DFT results

## Sc<sub>3</sub>Ni<sub>2</sub>Zn<sub>3</sub> intermetallic (P-62m)
anisotropic Eliashberg theory in r2SCAN results
r2SCAN superconducting critical temperature from the anisotropic Eliashberg equations: 3.2 K

## Zr6ON2 (Pnnm)
anisotropic Eliashberg theory in r2SCAN results
r2SCAN superconducting critical temperature from the anisotropic Eliashberg equations: 5.0 K

## ThNbC2 (R-3m)
anisotropic Eliashberg theory in r2SCAN results
r2SCAN superconducting critical temperature from the anisotropic Eliashberg equations: 9.1 K

## PdPb<sub>2</sub>Bi<sub>2</sub> intermetallic (P4/nmm)
anisotropic Eliashberg theory in r2SCAN results
r2SCAN superconducting critical temperature from the anisotropic Eliashberg equations: 6.0 K